GeSb3 [R-3m]
functional: r2SCAN+rVV10
energy above hull: 106 meV/atom
cohesive energy: 3.01 eV/atom
states at Fermi level: 0.35 per eV per atom
unenhanced Sommerfeld coefficient: 3.28 mJ/(mol K²)
density: 6.41 g/cm³
formation energy with spin-orbit coupling: 0.107 eV/atom

Ca2NiZn2 [Ibam]
functional: r²SCAN
energy above hull: 67 meV/atom
cohesive energy: 2.53 eV/atom
states at Fermi level: 0.40 per eV per atom
unenhanced Sommerfeld coefficient: 4.75 mJ/(mol K²)
density: 3.78 g/cm³

Ba3Ni2O6 [I4/mmm]
functional: r2SCAN+U
energy above hull: 64 meV/atom
states at Fermi level: 0.44 per eV per atom
unenhanced Sommerfeld coefficient: 11.3 mJ/(mol K²)
density: 6.22 g/cm³

ScCo4In [P63mc]
functional: r²SCAN
energy above hull: 6 meV/atom
cohesive energy: 4.41 eV/atom
states at Fermi level: 0.99 per eV per atom
unenhanced Sommerfeld coefficient: 14.04 mJ/(mol K²)
density: 7.93 g/cm³

CaTiNbIr2 [I-4m2]
functional: r²SCAN
energy above hull: 0.0 meV/atom
cohesive energy: 6.17 eV/atom
states at Fermi level: 0.57 per eV per atom
unenhanced Sommerfeld coefficient: 6.70 mJ/(mol K²)
density: 9.38 g/cm³
formation energy with spin-orbit coupling: -0.683 eV/atom

Sc4Cu3Ga [R-3m]
functional: r²SCAN
energy above hull: 6 meV/atom
cohesive energy: 4.21 eV/atom
states at Fermi level: 0.68 per eV per atom
unenhanced Sommerfeld coefficient: 12.88 mJ/(mol K²)
density: 5.25 g/cm³

La2Pd3Zn4Ga [P-4m2]
functional: r²SCAN
energy above hull: 51 meV/atom
cohesive energy: 3.52 eV/atom
states at Fermi level: 0.53 per eV per atom
unenhanced Sommerfeld coefficient: 12.6 mJ/(mol K²)
density: 7.93 g/cm³

SrMo4O12 [Im-3m]
functional: r2SCAN+U
energy above hull: 91 meV/atom
states at Fermi level: 0.17 per eV per atom
unenhanced Sommerfeld coefficient: 6.8 mJ/(mol K²)
density: 4.88 g/cm³